DFT results

InPSZn (Pca2<sub>1</sub>)
functional: HSE06 hybrid DFT
computed bandgap energy: 2.23 eV

ferroelectric orthorhombic zirconium(IV) oxide
functional: DFT (PBEsol)
computed bandgap energy: 3.86 eV
expt.: ZrO2 (phase not stated): band gap 5.83 eV